DFT results

Formula	Symmetry	Method	Remark	Result
LaTi₂NiPd	I4mm, tetragonal	MACE-MPA-0 (machine-learned potential)	-	unit-cell volume (10 atoms) 197.6 Å³
SiS (silicon(II) sulfide)	Cmc2₁, orthorhombic	rev-vdW-DF2	-	unit-cell volume 177.9 Å³; number of atoms in the cell 8
P (elemental phosphorus)	Pm3̄m, cubic	rev-vdW-DF2	-	unit-cell volume (1 atom) 14.65 Å³; volume per atom 14.65 Å³
LaNiRhGa	R3m, rhombohedral	r2SCAN meta-GGA	-	unit-cell volume (hexagonal axes, Z = 3) 230.2 Å³
Hg₅In₂Te₈	P4̄m2, tetragonal	DFT (PBE)	-	unit-cell volume (15 atoms) 570.8 Å³
tetragonal palladium monoxide	-	r2SCAN meta-GGA	-	unit-cell volume 50.04 Å³; number of atoms in the cell 4
BiGaTeO₆	P312, trigonal	optB86b-vdW	-	unit-cell volume (Z = 1) 117.3 Å³
LuFe₂Al₁₀	Cmcm, orthorhombic	r2SCAN meta-GGA	-	unit-cell volume (Z = 4) 783.6 Å³; volume per atom 15.07 Å³
rock-salt barium monoxide	Fm3̄m, cubic	SevenNet-l3i5 (machine-learned potential)	-	unit-cell volume (8 atoms) 176.7 Å³; volume per atom 22.09 Å³
InGa₂AlP₄	I4̄, tetragonal	SCAN	-	unit-cell volume 345.8 Å³; number of atoms in the cell 16
V₂NbC₂	C2/c, monoclinic	PET-OMat-S (machine-learned potential)	-	unit-cell volume 227.5 Å³; number of formula units Z 4
MoGeO4	P-421m	DFT (PBEsol)	doubtful	unit-cell volume (Z = 2) 124.6 Å³
NaIrTe₂	P6₃/mmc, hexagonal	HSE06 hybrid DFT	-	unit-cell volume 207.8 Å³; number of formula units Z 2
BaF₂ (barium difluoride)	P4₂/mnm, tetragonal	r2SCAN meta-GGA	-	unit-cell volume (Z = 2) 143.0 Å³; volume per atom 23.83 Å³
PbHgSe2	R-3m	rSCAN	-	unit-cell volume (hexagonal axes) 318.0 Å³; number of atoms in the cell 12; volume per atom 26.50 Å³
Rb₂SrPuBr₈	P2/m, monoclinic	r2SCAN+rVV10	-	unit-cell volume (12 atoms) 474.4 Å³
Cu₄Al	R3̄m, rhombohedral	PET-OMat-S (machine-learned potential)	-	unit-cell volume (hexagonal axes) 187.8 Å³; number of atoms in the cell 15; volume per atom 12.52 Å³
LiNa₂BiBr₆	R3, rhombohedral	PET-MAD-S 1.6 (machine-learned potential)	-	unit-cell volume (hexagonal axes) 936.6 Å³; number of formula units Z 3
YSeF (yttrium selenide fluoride)	P6₃/mmc, hexagonal	DFT (PBEsol)	-	unit-cell volume (Z = 2) 106.7 Å³
CdBe₇S₅Se₃	P3m1, trigonal	SevenNet-0 (machine-learned potential)	-	unit-cell volume (16 atoms) 268.0 Å³
Hf₃Ag	P4/mmm, tetragonal	PET-OMat-S (machine-learned potential)	-	unit-cell volume 84.06 Å³; number of formula units Z 1
Nb2Co	I4/mcm	PET-OMat-S (machine-learned potential)	-	unit-cell volume (12 atoms) 188.3 Å³; volume per atom 15.69 Å³
MgCdRh₈Zn₄Ge₂	I4/mmm, tetragonal	r2SCAN meta-GGA	-	unit-cell volume 443.9 Å³; number of formula units Z 2
SbTaBi₂I₂	P6̄m2, hexagonal	PBE+D3(BJ)	-	unit-cell volume (6 atoms) 170.5 Å³; volume per atom 28.42 Å³